Formula & Space group & System & measured & Theory & Remark & Result \\
\hline
LaRh$_2$(111) (Fd$\bar{3}$m)/SrIn$_2$P$_2$(0001) (P6$_3$/mmc) stack & - & - & - & r2SCAN+rVV10 & this method failed a lab check: work of separation & work of separation 2.65 J/m^2 \\
Zr$_2$GeSi & P2$_1$/m, No. 11 & - & - & r2SCAN meta-GGA & - & elastic shear modulus 87.4 GPa; Young's modulus 217 GPa; Poisson ratio 0.24; D$_{calc}$ 6.45 g/cm³; bulk modulus of elasticity 140 GPa; universal anisotropy index (5G_V/G$_R$ + K$_V$/K$_R$ − 6) 0.46 \\
Zn$_2$Rh$_4$Y$_2$B & I4/mmm, No. 139 & - & - & r2SCAN meta-GGA & - & imaginary dielectric function ε$_2$ (interband only) at 0.5 eV 49; imaginary dielectric function ε$_2$ (interband only) at 0.75 eV 40; imaginary dielectric function ε$_2$ (interband only) at 1 eV 26; imaginary dielectric function ε$_2$ (interband only) at 1.25 eV 18; imaginary dielectric function ε$_2$ (interband only) at 1.5 eV 20; imaginary dielectric function ε$_2$ (interband only) at 2 eV 19 \\
MgSe & R3m, No. 160 & +3% [1$\bar{1}$00] uniaxial strain & unstrained MgSe (zincblende, F-43m): band gap = 4.0 eV & HISS & - & computed energy band gap 3.97 eV \\
K2UPuTe4 & P2/m & - & - & r2SCAN+rVV10 & - & density of states at the Fermi energy 0.27 per eV per atom \\
Ag$_4$TeO$_5$ & I4/m, No. 87 & - & - & r2SCAN meta-GGA & - & E_above_hull 18 meV atom⁻¹; atomization energy per atom 3.33 eV per atom; D$_{calc}$ 7.72 g/cm³; formation enthalpy with spin-orbit coupling -0.523 eV per atom \\
AmBi$_2$O$_4$I & P4/mmm, No. 123 & - & - & r2SCAN meta-GGA & - & splitting between the top valence band and the next same-spin band 0.00 eV \\
α-ZrI2 & P21/m & sheet, 1 layer & - & rVV10 & - & cleavage energy 0.33 J/m^2 \\
GaHfNi$_2$ & P6$_3$/mmc, No. 194 & - & - & r2SCAN meta-GGA & - & product of resistivity and electron mean free path along the least favourable axis 18.3 ×10⁻¹⁶ Ω m² \\
Ruddlesden-Popper RuBa$_2$O$_4$ & - & - & - & r2SCAN, from the optical spectrum & - & intraband plasma frequency 2.43 eV \\
CuAg$_2$SbSe$_4$ & I$\bar{4}$2m, No. 121 & - & - & r2SCAN+rVV10 & - & elastic shear modulus 14 GPa; Young's modulus 38 GPa \\
RbZn2(HPO4)(PO4) & P-1 & - & - & HSE06 hybrid DFT & - & computed smallest direct gap 6.00 eV; computed band gap with SOC 5.96 eV \\
Al$_2$Pt$_3$ & I4/mmm, No. 139 & - & - & r2SCAN meta-GGA & - & Fermi-level density of states g(E$_F$) in the presence of SOC 0.33 per eV per atom; E$_{coh}$ (SOC) 5.40 eV per atom \\
amorphous S-Ge-Sb (35 at.% Ge and 25 at.% Sb, balance S) & - & - & - & r2SCAN+rVV10 & a learned potential made the glass & c$_v$ (harmonic, 100 K) 0.224 J g⁻¹ K⁻¹; c$_v$ (harmonic, 150 K) 0.279 J g⁻¹ K⁻¹; c$_v$ (harmonic, 200 K) 0.309 J g⁻¹ K⁻¹; c$_v$ (harmonic, 250 K) 0.326 J g⁻¹ K⁻¹; c$_v$ (harmonic, 300 K) 0.336 J g⁻¹ K⁻¹; c$_v$ (harmonic, 400 K) 0.347 J g⁻¹ K⁻¹ \\
USr$_2$Li$_2$Te$_5$ & C2/m, No. 12 & - & - & r2SCAN+rVV10 & - & cell volume per atom 31.5 A^3/atom \\
HoSI & Pmmn & - & - & r2SCAN+rVV10 & - & centroid of the Ho-projected phonon DOS 107 cm⁻¹; centroid of the S-projected phonon DOS 243 cm⁻¹; centroid of the I-projected phonon DOS 77 cm⁻¹ \\
Pt$_2$NbTa$_5$ & P$\bar{4}$m2, No. 115 & - & - & r2SCAN meta-GGA & - & optical absorption per unit volume of a small spherical particle in water between 400 and 700 nm 9.5 μm²/μm³; optical absorption per unit volume of a small spherical particle in water between 700 and 1350 nm 3.3 μm²/μm³ \\
Ni$_{12}$TiSi$_3$ & P4/mmm, No. 123 & - & - & r2SCAN meta-GGA & - & elastic shear modulus 110 GPa; Young's modulus 284 GPa; Poisson ratio 0.30; D$_{calc}$ 8.16 g/cm³; bulk modulus of elasticity 233 GPa; universal anisotropy index (5G_V/G$_R$ + K$_V$/K$_R$ − 6) 0.67 \\
TiNaP$_2$O$_7$ & P2$_1$/c, No. 14 & - & - & r2SCAN+U & - & magnitude of C$_Q$(Ti) 36.2 MHz; highest ν$_{NQR}$(Ti) 7.75 MHz \\
Pd$_3$MgCa$_3$ & Cmcm, No. 63 & - & - & DFT (PBEsol) & - & E$_{form}$ -0.63 eV per atom \\
VRbP$_2$S$_7$(001) & C2, No. 5 & terminated by half a layer of Rb over S, from the bulk band edges & - & r2SCAN+rVV10 & - & valence band maximum below the vacuum level 4.19 eV \\
ScPO$_4$(110) (I4$_1$/amd)/Ge(100) (Fd$\bar{3}$m) & - & - & - & r2SCAN+rVV10 with HSE06 band edges & - & E$_v$(film) - E$_v$(substrate) -5.00 eV; E$_c$(film) - E$_c$(substrate) 1.04 eV \\
Cu$_2$PS$_5$ & P1, No. 1 & - & - & r2SCAN+rVV10 & - & second-order elastic constant C$_{24}$ -5.9 GPa; second-order elastic constant C$_{25}$ -1.9 GPa; second-order elastic constant C$_{26}$ -5.8 GPa; second-order elastic constant C$_{34}$ -10.7 GPa; second-order elastic constant C$_{35}$ -15.9 GPa; second-order elastic constant C$_{36}$ 0.0 GPa \\
AlN & - & Co-for-Al substitution & - & r2SCAN with HSE06 band edges & - & emission linewidth at room temperature for electron capture by the 0 charge state 0.56 eV \\